Calculated properties

DFT-r2SCAN run on MgPtIn (F-43m) finished: net magnetic moment = 0.00 μB per formula unit
DFT-r2SCAN run on LiIr intermetallic (P-6m2) finished: total magnetic moment = 0.00 μB/formula unit